BaF4Pd (Fddd, #70) was studied in r²SCAN, where its unit-cell volume (Z = 8) equals 822.2 Å³ and its volume per atom equals 17.13 Å³. Within r²SCAN, BHf4Ni (C2/m, #12) is found to have a unit-cell volume (48 atoms) of 825.1 Å³.